Calculated properties

tetragonal Pt2NiV (No. 123) was studied in PET-OMat-S (machine-learned potential), where its unit cell volume equals 55.49 Å³, its number of formula units Z equals 1 and its volume per atom equals 13.87 Å³.